Calculated properties

## magnesium zinc molybdenum oxide MgZnMo<sub>3</sub>O<sub>8</sub> (P6<sub>3</sub>mc)
DFT (r2SCAN) results
cell volume (Z = 2): 284.2 Å³

## Ru<sub>2</sub>AgCu<sub>5</sub> intermetallic (P3m1)
vdW-DF3-opt2 results
unit cell volume: 103.4 Å³
number of formula units Z: 1

## MgY2ZrN4 (I-42m)
hybrid DFT (HSE06) results
cell volume (16 atoms): 259.4 Å³
volume per atom: 16.21 Å³

## MgScPtAu (F-43m)
DFT (r2SCAN) results
cell volume V (Z = 4): 279.7 Å³

## orthorhombic heptachromium tricarbide
DFT (r2SCAN) results
volume of the unit cell: 376.0 Å³
number of atoms in the cell: 40

## Pb5S2Se2Te (R3m)
hybrid DFT (HSE06) results
unit cell volume (hexagonal axes, 30 atoms): 875.2 Å³

## magnesium manganese chromium oxide MgMn<sub>3</sub>CrO<sub>8</sub> (Cm)
r2SCAN+U results
unit-cell volume: 284.4 Å³
number of atoms in the cell: 26
volume per atom: 10.94 Å³

## NaTiNBr (R3m)
PET-OMat-S (machine-learned potential) results
unit cell volume (hexagonal axes): 199.5 Å³
number of formula units Z: 3